GGA-PBE run on B20 RuGe(001), 4.8 Å thick film finished: E_vac − E_F = 4.62 eV
r2SCAN meta-GGA run on orthorhombic PaSi(010) (Cmcm) finished: E_vac − E_F = 2.68 eV
GGA-PBE run on B2 AlPt(110) finished: E_vac − E_F = 4.77 eV
r2SCAN meta-GGA run on Mo5N6 (P63/mcm), (11-20) surface finished: E_vac − E_F = 4.87 eV